When Ba2InO3I (P4/nmm) (temperature: 600, bands: hse06, carriers: holes, doping: 19) is calculated with strained cells' levels (r2SCAN, without spin-orbit coupling), the deformation potential constant for holes is 2.5 eV. When Rb3Ag3P2 (R-3m) is calculated with strained cells' levels (r2SCAN, without spin-orbit coupling), the deformation potential constant for holes is 1.4 eV. We ran strained cells' levels (r2SCAN, without spin-orbit coupling) on Bi$_{3}$AlS$_{6}$ (P2$_{1}$/m, no. 11) (temperature: 600, bands: hse06, carriers: holes, doping: 19) and found that its deformation potential constant for holes is 1.8 eV.